Y₂Co₁₇H₃ in #166 / DFT-r2SCAN / mean Bader charge on yttrium atoms 1.73 e / mean Bader charge on cobalt atoms -0.13 e / mean Bader charge on hydrogen atoms -0.42 e
Zr₃Ir in #63 / DFT-r2SCAN / mean Bader charge on zirconium atoms 0.83 e / mean Bader charge on iridium atoms -2.49 e
CsEuS2 in R-3m / r²SCAN+rVV10 / mean Bader charge on cesium atoms 0.79 e / mean Bader charge on europium atoms 1.77 e / mean Bader charge on sulfur atoms -1.28 e
C₅H₁₀ErNO₈ in #4 / r²SCAN+rVV10 / mean Bader charge on nitrogen atoms -1.18 e / mean Bader charge on hydrogen atoms 0.20 e / mean Bader charge on erbium atoms 2.34 e / mean Bader charge on carbon atoms 1.42 e / mean Bader charge on oxygen atoms -1.29 e